rhombohedral FrIBr2 (R-3m, #166) | r²SCAN+rVV10 | energy above hull: 0.0 meV/atom | density: 5.35 g/cm³ | formation energy with spin-orbit coupling: -1.107 eV/atom
triclinic C11H11Cl4N3OPd (P-1, #2) | r²SCAN+rVV10 | energy above hull: 201 meV/atom | cohesive energy: 4.72 eV/atom | density: 2.15 g/cm³
RbThTe2Br (P21/m) | r²SCAN+rVV10 | energy above hull: 47 meV/atom | cohesive energy: 4.34 eV/atom | density: 5.24 g/cm³ | formation energy with spin-orbit coupling: -1.599 eV/atom
Cs6Co3Br14 (P1) | r²SCAN+U+rVV10 | energy above hull: 104 meV/atom | density: 3.99 g/cm³
orthorhombic FeP4O12 (Pnma, #62) | r²SCAN+U | energy above hull: 88 meV/atom | density: 2.86 g/cm³
rhombohedral YSiO (R-3m, #166) | DFT (r2SCAN) | energy above hull: 0.0 meV/atom | cohesive energy: 6.25 eV/atom | density: 4.28 g/cm³
trigonal barium manganese platinum oxide (BaMnPtO6) (P312, #149) | DFT (r2SCAN) | energy above hull: 79 meV/atom | cohesive energy: 4.71 eV/atom | density: 6.19 g/cm³ | formation energy with spin-orbit coupling: -1.615 eV/atom
Pr2NiO4 (P42/ncm) | r²SCAN+U (remark: 4f levels left out) | energy above hull: 10 meV/atom | density: 7.17 g/cm³ | net moment without 4f moments: 0.00 μB per formula unit
monoclinic C6H8N2S4 (P21/c, #14) | r²SCAN+rVV10 | energy above hull: 248 meV/atom | cohesive energy: 4.31 eV/atom | density: 1.71 g/cm³
triclinic C13H12Cl2N4OPb (P-1, #2) | r²SCAN+rVV10 | energy above hull: 222 meV/atom | cohesive energy: 4.90 eV/atom | density: 2.41 g/cm³ | formation energy with spin-orbit coupling: -0.165 eV/atom
cubic lithium copper zirconium selenide (LiCu3ZrSe4) (P-43m, #215) | DFT (r2SCAN) | energy above hull: 29 meV/atom | cohesive energy: 4.06 eV/atom | density: 5.12 g/cm³
monoclinic NH4LuCl4 (C2/c, #15) | r²SCAN+rVV10 | energy above hull: 5 meV/atom | cohesive energy: 3.86 eV/atom | density: 3.12 g/cm³
trigonal barium strontium lead chloride (BaSrPbCl6) (P-31c, #163) | r²SCAN+rVV10 | energy above hull: 104 meV/atom | cohesive energy: 4.06 eV/atom | density: 3.50 g/cm³ | formation energy with spin-orbit coupling: -2.338 eV/atom
monoclinic FeB4O7 (P21/m, #11) | r²SCAN+U | energy above hull: 7 meV/atom | density: 3.79 g/cm³
Ce2Br5Cl (Pm) | r²SCAN+U | energy above hull: 4 meV/atom | density: 4.87 g/cm³
ZnMnAl4Se8 (C2) | DFT (r2SCAN) | energy above hull: 1 meV/atom | cohesive energy: 3.81 eV/atom | density: 4.14 g/cm³
Cs3VO2S2 (Imm2) | r²SCAN+rVV10 | energy above hull: 76 meV/atom | cohesive energy: 4.28 eV/atom | density: 3.70 g/cm³
BiPaSi2O8 (I-4m2) | DFT (r2SCAN) | energy above hull: 36 meV/atom | cohesive energy: 6.29 eV/atom | density: 6.76 g/cm³ | formation energy with spin-orbit coupling: -2.856 eV/atom
triclinic Cu4(PO4)3 (P-1, #2) | DFT (r2SCAN) | energy above hull: 59 meV/atom | cohesive energy: 4.76 eV/atom | density: 3.83 g/cm³
triclinic K4Ni(N3)6·2H2O (P-1, #2) | DFT (r2SCAN) | energy above hull: 188 meV/atom | cohesive energy: 3.97 eV/atom | density: 2.14 g/cm³
monoclinic lithium thallium vanadium chloride (LiTl3V2Cl9) (C2/m, #12) | r²SCAN+U | energy above hull: 27 meV/atom | density: 4.77 g/cm³ | formation energy with spin-orbit coupling: -1.428 eV/atom
K3PO4 (Pnma) | DFT (r2SCAN) | energy above hull: 0.0 meV/atom | cohesive energy: 4.56 eV/atom | density: 2.63 g/cm³; vs expt.: density = 2.56 g/cm³ (orthorhombic, given as specific gravity)
ZrF4 (P-1) | DFT (r2SCAN) | energy above hull: 45 meV/atom | cohesive energy: 5.84 eV/atom | density: 4.48 g/cm³; vs expt.: ZrF4 (C2/c): cohesive energy = 5.85 eV per atom (heats of formation); ZrF4 (monoclinic, C2/c): density = 4.6 g/cm³ (single crystal)
Mn2FeI6 (C2/m) | r²SCAN+U+rVV10 | energy above hull: 1 meV/atom | density: 5.12 g/cm³ | formation energy with spin-orbit coupling: -0.690 eV/atom
SiBrCl (Cc) | r²SCAN+rVV10 | energy above hull: 77 meV/atom | cohesive energy: 3.45 eV/atom | density: 2.48 g/cm³
Tl4V2O7 (P-3m1) | DFT (r2SCAN) | energy above hull: 0.0 meV/atom | cohesive energy: 4.76 eV/atom | density: 7.21 g/cm³ | formation energy with spin-orbit coupling: -1.818 eV/atom; vs expt.: Tl4V2O7 (phase not stated): density = 8.21 g/cm³ (292 K)
orthorhombic barium neodymium iron oxide (Ba2Nd2Fe4O11) (Cmmm, #65) | r²SCAN+U (remark: 4f levels left out) | energy above hull: 2 meV/atom | density: 6.57 g/cm³ | net moment without 4f moments: 0.00 μB per formula unit
tetragonal Ti2Fe2RhIrAl2 (P-4m2, #115) | DFT (r2SCAN) | energy above hull: 0.0 meV/atom | cohesive energy: 5.56 eV/atom | density: 8.84 g/cm³ | formation energy with spin-orbit coupling: -0.755 eV/atom
monoclinic C7H11NO4 (P21, #4) | r²SCAN+rVV10 | energy above hull: 184 meV/atom | cohesive energy: 4.61 eV/atom | density: 1.62 g/cm³
rhombohedral K2Zr(NH2)6 (R-3c, #167) | DFT (r2SCAN) | energy above hull: 0.0 meV/atom | cohesive energy: 3.60 eV/atom | density: 2.21 g/cm³
triclinic AuSbS2 (P-1, #2) | r²SCAN+rVV10 | energy above hull: 86 meV/atom | cohesive energy: 3.33 eV/atom | density: 6.23 g/cm³ | formation energy with spin-orbit coupling: -0.121 eV/atom
cubic strontium nickel titanium oxide (SrNi3Ti4O12) (Im-3, #204) | r²SCAN+U | energy above hull: 70 meV/atom | density: 5.18 g/cm³